{"compound": "Y3GaC", "space_group": "Pm-3m", "method": "r2SCAN meta-GGA", "total magnetic moment per formula unit [μ_B]": 0.00}
{"compound": "Co7AgNi2", "space_group": "P3m1", "method": "r2SCAN meta-GGA", "remark": "another spin order may be lower", "total magnetic moment per formula unit [μ_B]": 14.29}
{"compound": "Fe2NiB", "space_group": "I-4", "method": "DFT (PBEsol)", "total magnetic moment per formula unit [μ_B]": 3.83}
{"compound": "CoRuO4", "space_group": "Pnc2", "method": "r2SCAN+U", "total magnetic moment per formula unit [μ_B]": 0.00}